Calculated properties

Q: What does r2SCAN give for Ca1 Ni2 P2 in P4/nmm?
A: The DOS at the Fermi level is 0.59 per eV per atom.

Task: estimate the r²SCAN+U result for weberite-type Ag₂NiCrF₇ (T = 300 K).
Answer: phonon thermal conductivity (κ_ph) 1.3 W/mK, lattice contribution to thermal conductivity in the isotopically pure limit 1.3 W/mK, κ_ph with boundary scattering for 100 nm grains 1.2 W/mK, lattice thermal diffusivity α_L 0.46 mm²/s, C_V 2.74 MJ/(m³ K) and heat-capacity-weighted anharmonic linewidth-to-frequency ratio in percent 7.2

Task: estimate the r2SCAN result for Mn3 S3 Se1 in I-43m.
Answer: net magnetization 1.86 μ_B/atom

Task: estimate the r2SCAN result for Cd1 Cs1 Gd1 O3 in Cmcm.
Answer: E_hull 90 meV per atom, energy of cohesion 4.58 eV atom⁻¹ and ρ 6.02 g/cm³

Task: estimate the r2SCAN result for double perovskite LiBa₂ReO₆.
Answer: one-dimensional r.m.s. amplitude of vibration of lithium atoms at 298 K 0.145 angstrom, one-dimensional r.m.s. amplitude of vibration of barium atoms at 298 K 0.086 angstrom, one-dimensional r.m.s. amplitude of vibration of rhenium atoms at 298 K 0.066 angstrom and one-dimensional r.m.s. amplitude of vibration of oxygen atoms at 298 K 0.094 angstrom

Task: estimate the PBEsol result for AgGaSe2O8 in C2/m.
Answer: lowest q = 0 optical phonon frequency ν_opt (minus sign if imaginary) 38.29 cm⁻¹

Q: What does r²SCAN with HSE06 band edges give for interstitial H in Mg6GeO8 in Fm-3m (in the growth that favours it most) (remark: further charges may be stable)?
A: The formation energy E_f of the defect with charge +1 for a Fermi level at the top of the valence band is -2.28 eV, the formation energy E_f of the defect with charge 0 for a Fermi level at the top of the valence band is 2.95 eV and the formation energy E_f of the defect with charge -1 for a Fermi level at the top of the valence band is 8.08 eV.

Task: estimate the r²SCAN+rVV10 with HSE06 band edges result for Hᵢ in As1 Ba1 Se3 in P2₁/c.
Answer: transition level (-/+) above E_v 1.37 eV and transition level (-/+) below E_c 1.04 eV

Q: What does HSE06 give for Al3 N4 Sc1 in Pm-3m?
A: The formation energy per atom is -1.37 eV atom⁻¹.

Task: estimate the r2SCAN result for Np1 O6 Pb1 Rb1 in Imma.
Answer: V_zz(Np) -38.7 ×10²¹ V/m² and EFG asymmetry (Np) 0.18

Q: What does r2SCAN give for Ag2 F7 V1 in C2/c?
A: The atomic volume is 13.9 A^3/atom.

Q: What does r2SCAN give for Ag1 Br6 Na2 Tl1 in R3?
A: The effective mass of electrons is 0.46 mₑ.

Task: estimate the r²SCAN with HSE06 band edges result for C on P's site in alpha-FeP4 in P21/c (site 4e at 0.49 0.22 0.97).
Answer: no. of unpaired e⁻ (charge 0) 1 and no. of unpaired e⁻ (charge -1) 0.00

Q: What does r²SCAN+rVV10 give for S2 V3 in I4/mmm?
A: The C11 is 256 GPa, the C12 is 25.1 GPa, the C13 is 17.4 GPa, the C33 is 59.5 GPa, the C44 is 27.9 GPa and the C66 is 125 GPa.

Task: estimate the r2SCAN result for Al3 Ir2 La1 in Cmcm.
Answer: mean Bader charge on lanthanum atoms 1.45 e, mean Bader charge on iridium atoms -3.20 e and mean Bader charge on aluminum atoms 1.65 e

Task: estimate the SevenNet-l3i5 (machine-learned potential) result for In2GaAl3P6 in P31m.
Answer: arithmetic mean of the Voigt and Reuss shear moduli 37.13 GPa, VRH Young's modulus 94.47 GPa, C11 121.4 GPa, C12 45.78 GPa, C13 35.93 GPa and C33 144.8 GPa

Task: estimate the r2SCAN result for SrNi4Sn2 in I4/mcm.
Answer: DOS at the Fermi level 0.66 per eV per atom

Task: estimate the DD-RSH-CAM with spin-orbit coupling result for rock-salt magnesium selenide.
Answer: calculated band gap E_g 2.95 eV
When MgSe (zinc blende, F-43m) is measured, the band gap is 4.05 eV (300 K).

Q: What does r²SCAN+rVV10 give for Cr2 Ni1 Te6 in P-31m?
A: The formation energy per atom is -0.30 eV atom⁻¹.

Task: estimate the HSE06 result for weberite-type Gd₃NbO₇ in C222₁.
Answer: highest spin magnetic moment among all atomic sites 6.845 μ_B

Q: What does r²SCAN+rVV10 give for Cd1 Cs1 Nd1 Te3 in Cmcm?
A: The bulk modulus B is 21 GPa.

Task: estimate the WC result for Al3 Fe8 in R-3m (spin-polarized, FM).
Answer: net magnetization 1.56 μ_B/atom

Q: What does r²SCAN+SOC give for C3H7ClFN in P21/c?
A: The hole-band spin splitting is 0.00 meV, the linear spin-splitting coefficient for holes is 0.00 eV Å, the spin-splitting energy ΔE (CB) is 0.00 meV and the conduction-band spin-splitting coefficient α is 0.00 eV Å.

Task: estimate the HSE03 result for In1 Mg6 Sn1 in P4/mmm.
Answer: density of states N(E) averaged over approximately E_F ± 0.2 eV 0.299 states/eV per atom